Calculated properties

r2SCAN predicts that La12Ni6P (space group Im-3) has an E$_{hull}$ of 82 meV/atom, a crystal binding energy relative to isolated atoms of 4.43 eV per atom, a DOS at E$_F$ of 1.14 per eV per atom, a bare electronic specific heat coefficient γ of 51.1 mJ/(mol K²) and a theoretical density of 6.57 g/cc.